PdPtSi (space group No. 129) was studied in r2SCAN, where its volume equals 15 Å³ per atom.
FrK₂Sb (space group No. 225) was studied in r²SCAN+rVV10, where its energy above hull equals 0.0 meV/atom, its density equals 4.38 g/cm³ and its formation energy with spin-orbit coupling equals -0.564 eV/atom.
BaSe₈Ti₄ (space group No. 166) was studied in r²SCAN+rVV10, where its density equals 4.54 g/cm³, its energy above competing phases equals 22 meV/atom, its cohesive energy equals 4.84 eV/atom and its states at Fermi level equals 0.55 per eV per atom.
CrO₅Sn₂ (space group No. 2) was studied in r²SCAN+U, where its elastic constant (C24) equals 26.5 GPa, its elastic constant (C25) equals -6.2 GPa, its elastic constant (C26) equals 11.6 GPa, its elastic constant (C34) equals 0.5 GPa, its elastic constant (C35) equals 4.8 GPa and its elastic constant (C36) equals 4.1 GPa.
Cm(SO₄)Cl (space group No. 14) was studied in r2SCAN, where its quadrupole coupling size (Cl) equals 8.70 MHz and its highest NQR line (Cl) equals 4.50 MHz.
Within r2SCAN, the La₂MgO₆Rh(111) surface (space group No. 14) (terminated by 4 O, with O beneath) is found to have a surface energy of 1.4 J/m².
Within r²SCAN+rVV10, the NbS₄(101̄) surface (space group No. 15) (S-terminated, with 2 S and S beneath) is found to have a tensile surface stress averaged over directions of 0.1 N/m.
The (010) surface of Al₂O₃ (alumina) (space group No. 15) (film thickness 11.5 Å) was studied in HSE06, where its surface electron affinity equals 2.9 eV. In the lab, Al2O3 (phase not stated) shows a surface electron affinity of 1.35 eV.
Al₆Ca₃Pt₅ (space group No. 59) was studied in r2SCAN, where its resistivity times mean free path along worst axis equals 60.4 ×10⁻¹⁶ Ω m².
Within r2SCAN, BaSn₃Zn (space group No. 107) is found to have a colour CIELAB (L*) of 81, a colour CIELAB (a*) of -3, a colour CIELAB (b*) of -1 and a colour CIELAB (C*) of 3.
Within r²SCAN+U, alpha-sodium ferrite is found to have a rms displacement along one axis at 0 K (Na) of 0.058 Å, a rms displacement along one axis at 0 K (Fe) of 0.039 Å and a rms displacement along one axis at 0 K (O) of 0.053 Å.
A 2D sheet of BrSbTe (space group No. 156) (3L) was studied in N12 (remark: doubtful), where its work function equals 6.1 eV.
Mg2CdZn2S5 (space group I-4m2) was studied in r2SCAN, where its electrons per atom (filled shells, Cd 4d) equals 10, its band centre from the valence band top (filled shells, Cd 4d) equals -7.36 eV, its electrons per atom (filled shells, Zn 3d) equals 10, its band centre from the valence band top (filled shells, Zn 3d) equals -5.71 eV, its electrons per atom (filled shells, S 3p) equals 5.3 and its band centre from the valence band top (filled shells, S 3p) equals -1.92 eV.
FePd₅ (space group No. 189) was studied in r2SCAN, where its rms displacement along one axis at 0 K (Fe) equals 0.047 Å and its rms displacement along one axis at 0 K (Pd) equals 0.036 Å.
Within r²SCAN with HSE06 band edges, a Ti monovacancy (V_Ti) in O₆SbScTi (space group No. 163) (in the growth regime where the defect forms most readily) is found to have a formation energy with Fermi level at valence band top (charge -4) of 14.16 eV.
Within r²SCAN with HSE06 band edges, Co incorporated on the Ti sublattice (Co_Ti) in rutile titanium dioxide is found to have a zero phonon line (electron capture at charge 0) of 2.41 eV, a relaxation energy (electron capture at charge 0) of 0.56 eV, a mean phonon energy (electron capture at charge 0) of 79 meV, a lower bound on the Huang Rhys factor (electron capture at charge 0) of 7.0, a classical barrier to nonradiative capture (electron capture at charge 0) of 1.55 eV and an emission peak if radiative (electron capture at charge 0) of 1.86 eV.
GePdSc (space group No. 189) was studied in r2SCAN, where its resistivity rise at 300 K equals 0.35 % per K, its resistivity at 77 K equals 8.9 μΩ cm, its resistivity of 8nm wire along best of three axes at 300 K equals 38 μΩ cm, its current weighted mean free path at 300 K equals 3.3 nm, its Drude lifetime at 300 K equals 7.0 fs and its electronic thermal conductivity by Wiedemann Franz at 300 K equals 15 W/(m K).
Within r2SCAN, BaCu₅Si₂ (space group No. 71) is found to have a plasma frequency of 4.62 eV, a rms Fermi velocity of 7.00 ×10⁵ m/s, a resistivity times mean free path of 17.0 ×10⁻¹⁶ Ω m², a lowest plasma frequency of 2.85 eV, a highest plasma frequency of 5.58 eV and a resistivity times mean free path along best axis of 11.9 ×10⁻¹⁶ Ω m².
Ga₄O₈Sn (space group No. 12) (temperature: 300, mass of: Sn, mass: 47.9) was studied in Boltzmann equation in the hybrid HSE06, with Sn's mass set to 47.9, where its share of the lattice thermal conductivity that is tunnelling between modes at 300 K by the Boltzmann equation in HSE06, with one element's mass changed equals 3.05 %, its share of the heat-carrying phonons' scattering that is by four-phonon collisions at 300 K by the Boltzmann equation in HSE06, with one element's mass changed equals 5.2 %, its free path beyond which half of the heat is carried at 300 K by the Boltzmann equation in HSE06, with one element's mass changed equals 49.2 nm, its lattice thermal conductivity along a at 300 K by the Boltzmann equation in HSE06, with one element's mass changed equals 9.07 W/(m K), its lattice thermal conductivity along b at 300 K by the Boltzmann equation in HSE06, with one element's mass changed equals 19.16 W/(m K) and its lattice thermal conductivity along c at 300 K by the Boltzmann equation in HSE06, with one element's mass changed equals 11.30 W/(m K).
Within r²SCAN with spin–orbit coupling, Cl₆InLiTh (space group No. 163) is found to have a valence spin splitting of 0.00 meV, a valence spin splitting coefficient α of 0.00 eV Å, a conduction spin splitting of 0.00 meV and a conduction spin splitting coefficient α of 0.00 eV Å.
YTc4Si2 (space group Cmmm) (spin-orbit: if heavy) was studied in r²SCAN with the coupling to phonons, where its Sommerfeld coefficient γ in r2SCAN, with any correction for spin-orbit coupling equals 24.06 mJ/(mol K²).
Rb2KNaI4 (space group P2/m) was studied in r²SCAN+rVV10, where its mean Bader basin volume (Rb) equals 30.3 Å³, its mean Bader basin volume (K) equals 22.2 Å³, its mean Bader basin volume (Na) equals 11.3 Å³ and its mean Bader basin volume (I) equals 62.0 Å³.
the InSc₂Se₄(023) surface (space group No. 63) (terminated by half a plane of Se, with Se and Se beneath) was studied in r2SCAN, where its outer atoms move out from slab middle (Se) equals -0.25 Å.
Within r2SCAN, C₂Hf₆N₃O (space group No. 12) is found to have a states at the Fermi level per eV per atom of its element (Hf 5d) of 0.34, a states at the Fermi level per eV per atom of its element (C 2p) of 0.062, a states at the Fermi level per eV per atom of its element (O 2p) of 0.059 and a states at the Fermi level per eV per atom of its element (N 2p) of 0.069.
Within LDA, CaOSnSr₂ (space group No. 123) (remark: doubtful: the cell and its end members may not have kept one structure) is found to have an energy of mixing from Ca3SnO and Sr3SnO in the Pm-3m structure of 21.92 meV/atom.
Within r2SCAN, Cu₄Pd₃Pt (space group No. 123) is found to have an electrons per atom (filled shells, Pd 4d) of 9.5, a band centre from the Fermi level (filled shells, Pd 4d) of -2.53 eV, an electrons per atom (filled shells, Pt 5d) of 9.1, a band centre from the Fermi level (filled shells, Pt 5d) of -2.95 eV, an electrons per atom (filled shells, Cu 3d) of 9.7 and a band centre from the Fermi level (filled shells, Cu 3d) of -2.14 eV.
Within SG4, PdTaV (space group No. 99) is found to have a volume of 15 Å³ per atom.
FeNb₆Pd (space group No. 139) was studied in r2SCAN, where its energy of formation equals 0.0 eV per atom.
CrP₄Zn₃ (space group No. 2) was studied in r²SCAN+rVV10, where its density equals 4.60 g/cm³, its energy above competing phases equals 250 meV/atom, its cohesive energy equals 2.98 eV/atom and its states at Fermi level equals 0.02 per eV per atom.
Ir₃O₈Ti (space group No. 148) was studied in TPSS (remark: doubtful: it includes the strain energy of another functional's geometry), where its energy of formation equals -1.2 eV per atom.
Au₄BaPt₂ (space group No. 139) was studied in r2SCAN, where its permittivity at 633 nm (ε1) equals 0.51 and its permittivity at 633 nm (ε2) equals 17.
Within r2SCAN, Zr3Ga3C5 (space group P63/mmc) is found to have a volume of 13 Å³ per atom.